DFT results

| Compound | Space group | Theory | Calculated full band gap of the gapped spin channel [eV] |
|---|---|---|---|
| Cr₃MnMg₂S₈ | R3̄m | DFT-r2SCAN | 2.02 |
| Mn₁₁Si₅ | Pm3̄m | DFT-r2SCAN | 0.91 |
| Mn₂Ac₂BaO₇ | I4/mmm | r²SCAN+U | 3.78 |
| PdCoBa₂O₆ | C2/m | r²SCAN+U | 1.22 |